Simulation summary

tetragonal Ga3BiTe2 in I4/mmm, No. 139 by optB88-vdW -> conventional cell volume (Z = 2) 326.9 Å³, volume per atom 27.24 Å³
orthorhombic Ba2Cd3AuGe4 in C222, No. 21 by vdW-DF3-opt1 -> conventional cell volume 475.3 Å³, number of formula units Z 2, volume per atom 23.77 Å³
Cd3ZnSTe3 in R3m by HSE -> conventional cell volume (hexagonal axes) 747.4 Å³, number of formula units Z 3
cubic MgScIrPt in F-43m, No. 216 by PET-OMAD-S (machine-learned potential) -> conventional cell volume (Z = 4) 252.0 Å³, volume per atom 15.75 Å³